First-principles data

PET-MAD-S 1.6 (machine-learned potential) predicts that NbAlC (space group P4/nmm) has a formation energy from the elements of -0.36 eV atom⁻¹. r2SCAN meta-GGA gives InGaN₂ (space group #26) (at a temperature of 300 K) a lattice thermal conductivity (kL) of 73 W/(m K), an isotope-pure lattice thermal conductivity (LTC) of 77 W/(m K), a lattice thermal conductivity κL for 100 nm grains of 25 W/(m K), a lattice thermal diffusivity of 32 mm²/s, an isochoric volumetric heat capacity of 2.31 MJ/(m³ K) and a heat-capacity-weighted phonon–phonon linewidth in per cent of frequency of 0.27. HSE06 hybrid DFT predicts that KLiPaS3 (space group P21/m) has a calculated energy band gap of 2.10 eV. SevenNet-0 (machine-learned potential) gives Hf4ZnAlC2 (space group P-6m2) a lowest zone-centre optic mode frequency (negative when imaginary) of 36.07 cm-1. r2SCAN+rVV10 shifted to the HSE06 gap predicts that Rb6I5Br (space group C2/m) has a zero-frequency electronic refractive index of 1.68, an optical dielectric constant of 2.84, a n at 589 nm of 1.72, a long-wavelength Δn of 0.000, a double refraction for 589 nm light of 0.000 and an Abbe number of 28. r2SCAN+rVV10 with HSE06 band edges gives the fcc palladium (111)/cubic yttrium dititanate (110) interface (remark: this method failed a lab check: a barrier's change between two metals on one substrate) an Ec − EF at the interface of 1.54 eV and an EF − Ev at the interface of 2.96 eV. r2SCAN meta-GGA gives the La–Pt exchange defect in LaPt₅ (space group #191) (charge: 0) a formation energy of a close antisite pair of 5.40 eV. DFT-LDA gives rock-salt tantalum(IV) carbide (space group #225) (ε = +3% along [111], all other strain components zero) a lowest zone-centre optic mode frequency (negative when imaginary) of 532.7 cm-1. r2SCAN with HSE06 band edges predicts that N_C in LiCa₂C₃H (space group #127) (at (0.36, 0.86, 0), Wyckoff 4g, synthesis conditions most conducive to this defect) (remark: further charges may be stable) has a formation energy ΔEf with the Fermi level at the center of the bandgap of 0.42 eV. HSE06 hybrid DFT predicts that Oᵢ in sillimanite (Al₂SiO₅) (space group #62) has a (2+/+) thermodynamic transition level above the valence band edge of 0.73 eV, a (2+/+) thermodynamic transition level below the conduction band edge of 6.34 eV, a (+/0) thermodynamic transition level above the valence band edge of 1.69 eV, a (+/0) thermodynamic transition level below the conduction band edge of 5.38 eV, a (0/−) thermodynamic transition level above the valence band edge of 3.00 eV and a (0/−) thermodynamic transition level below the conduction band edge of 4.07 eV. r2SCAN meta-GGA predicts that La₃InS₆ (space group #18) (at a temperature of 300 K) has a median group velocity of heat-carrying phonons along the direction of highest thermal conductivity of 1.5 km s⁻¹ and a median phonon scattering time for heat-carrying modes in the direction of best heat conduction of 5.7 ps. HSE06 hybrid DFT gives Mn substituting for Al in γ-TiAl (space group P4/mmm) (1 in 16) (remark: doubtful: it includes the strain energy of another functional's geometry) a substitutional energy of 2.51 eV. EAM (force field) gives Fe₂Ni₃ (space group #139) a lowest zone-centre optic mode frequency (negative when imaginary) of 123.9 cm-1. r2SCAN meta-GGA predicts that Ca2AsPO7 (space group Cm) has a stiffness coefficient c44 of 57.8 GPa, a stiffness coefficient c55 of 55.6 GPa, a stiffness coefficient c66 of 35.3 GPa, a stiffness coefficient c15 of -7.1 GPa, a stiffness coefficient c25 of 29.0 GPa and a stiffness coefficient c35 of 11.1 GPa. r2SCAN meta-GGA predicts that a (111)-oriented surface of Pd₂ZrSn (space group #225) (terminated by a half layer of Sn, with Pd beneath) has an outward relaxation of surface Sn atoms relative to the slab center of -0.24 angstrom. r2SCAN + spin-orbit coupling gives p-type carriers in Ag₃TiF₇ (space group #160) (remark: The holes are so heavy that they may hop rather than move in bands, which the calculation assumes) a (S²σ/τ)_max at T = 300 K of 14 ×10¹⁰ W/(m K² s), a (S²σ/τ)_max at T = 600 K of 14 ×10¹⁰ W/(m K² s) and a (S²σ/τ)_max at T = 900 K of 12 ×10¹⁰ W/(m K² s). HSE12s predicts that neutral Laᵢ in La₂Pd₆Sn (space group #147) (27 atoms/cell) (remark: doubtful: the average over energy may be far from the value at the Fermi level itself, and can even change the other way) has an electronic DOS in a window of about ±0.4 eV centered on the Fermi energy of 0.423 states/eV per atom. r2SCAN meta-GGA gives TiCr2Al5 (space group I4/mmm) a stiffness coefficient c11 of 201 GPa, a stiffness coefficient c12 of 42.8 GPa, a stiffness coefficient c13 of 82.9 GPa, a stiffness coefficient c33 of 154 GPa, a stiffness coefficient c44 of 112 GPa and a stiffness coefficient c66 of 82.7 GPa. r2SCAN meta-GGA gives La₂Zn₂Ge (space group #12) a n(Ge 4s) per atom summed over filled states of 1.5, an EF-referenced center of mass of the occupied Ge 4s partial DOS of -8.46 eV, a n(Ge 4p) per atom summed over filled states of 3.5 and an EF-referenced center of mass of the occupied Ge 4p partial DOS of -2.21 eV. r2SCAN meta-GGA predicts that As₃AuO₆ (space group #12) (pressurized to 2 GPa) has an electron band mass of 0.89 m₀. r2SCAN meta-GGA gives KZnPO4 (space group Pna21) a mass per unit volume of 3.26 g/cm3. r2SCAN meta-GGA gives the (11-20) surface of Sc2ZrO (space group P63/mmc) (6.3 Å film) an electronic DOS in a window of about ±0.2 eV centered on the Fermi energy of 0.937 states/eV per atom. r2SCAN+rVV10 gives Ge₄Te₉ (space group #29) an occupied Te 5p band centre relative to the VBM of -2.24 eV. r2SCAN meta-GGA predicts that Y2Ag3MgSe6 (space group C2/m) has an unscreened Drude plasma frequency ħω_p of 2.12 eV, an unscreened plasma energy (minimum over polarisation directions) of 0.88 eV, a lowest plasmon frequency of 15.51 eV, an αs (opaque sample) of 74 %, a T_vis of a 10 nm film of 83 % and a spectral extent of optical hyperbolicity of 0.35 eV. r2SCAN meta-GGA gives a (20-21)-oriented surface of LiTi₂Ir₃ (space group #164) a work function of 3.58 eV. r2SCAN+rVV10 predicts that I-42d CuAlS2(110) on C2/m SrBi2O4(100) has a work of separation (WoS) of 0.741 J m-2, a minimum distance across the interface d_min of 1.78 angstrom and an interfacial dipole of 2.75 eV. r2SCAN+U gives NiPtO4 (space group I41md) an average Bader volume of Ni of 7.7 Å³, an average Bader volume of Pt of 11.5 Å³ and an average Bader volume of O of 10.5 Å³. r2SCAN meta-GGA predicts that the (10-11) surface of MoPd2 (space group R-3m) (11.9 Å film) has a surface energy γ of 1.83 J m-2. r2SCAN meta-GGA gives Y3Mg3Au2Ga (space group P-62m) a stiffness coefficient c11 of 97.5 GPa, a stiffness coefficient c12 of 41.8 GPa, a stiffness coefficient c13 of 74.0 GPa, a stiffness coefficient c33 of 73.6 GPa and a stiffness coefficient c44 of 52.5 GPa. r2SCAN meta-GGA gives Na3Ca3GaP4 (space group P63mc) a square root of the c-axis mean-square displacement (MSD) of P at 298 K of 0.101 angstrom and an rms displacement of P perpendicular to c at 298 K of 0.098 angstrom. r2SCAN meta-GGA predicts that Zr₆GeAs₃P₂ (space group #12) has a stiffness coefficient c11 of 286 GPa, a stiffness coefficient c12 of 43.5 GPa, a stiffness coefficient c13 of 52.9 GPa, a stiffness coefficient c22 of 219 GPa, a stiffness coefficient c23 of 120 GPa and a stiffness coefficient c33 of 213 GPa. r2SCAN meta-GGA predicts that Sn_Bi in Zr₆FeBi₂ (space group #157) (1/6 substitution) (remark: doubtful: a reported test of magnetic order or of stability may not show what is said of it) has a unit-cell parameter a of 7.881 angstrom, a length of lattice vector c of 3.693 angstrom, an average bond length at the dopant site (9 nearest neighbors) of 3.048 angstrom and a ΔV_atom/V_atom of -0.031 %.